KCuZrS3 (Cmcm, orthorhombic); r2SCAN + SOC (remark: The undoped crystal's own electrons and holes change the coefficient by 10 μV/K or more up to 10¹⁹ per cm³ at 900 K, and the second set's often at heavier doping and lower temperature too. Those values hang on the gap, and on giving electrons and holes the same relaxation time. r2SCAN usually makes a gap too narrow. HSE06 gives these bands a gap of 1.49 eV); 600 K conductivity-to-relaxation-time ratio (undoped): 0.0036 ×10¹⁸ per Ω m s; 900 K conductivity-to-relaxation-time ratio (undoped): 0.088 ×10¹⁸ per Ω m s